Simulation summary

AgIn(SeO$_{4}$)$_{2}$ (R$\bar{3}$, rhombohedral) by r²SCAN → E above hull 27 meV/atom, E$_{coh}$ 3.61 eV atom⁻¹, mass density 5.29 g cm⁻³
La2AgIn3 (P3m1) by r²SCAN → softest optical mode frequency at q = 0 (negative if unstable) 71.91 cm-1
CsRbCdCa2O4 (Cm) by PBEsol → E$_{f}$ -1.8 eV atom⁻¹
MgHg$_{3}$Cl$_{8}$ (R$\bar{3}$m, rhombohedral) by r²SCAN+rVV10 → in-plane electron effective mass m*$_{ab}$ 0.39 m_0, electron effective mass along [001] 0.43 m_0